formula, symmetry, case, functional, median optical transition energy E_med [eV]
Ca3CrO6, R3, -, r²SCAN, 2.478
Al6NP4As, P3m1, -, optB86b-vdW, 4.788
Sn3HfS3Se5, P3m1, (0001) plane strained biaxially by +1%, HLE17, 4.545
SrCaSn2O6, P4/mmm, -, r²SCAN, 9.306
Ac2HfN2O2, I4/mmm, -, mBEEF, 7.191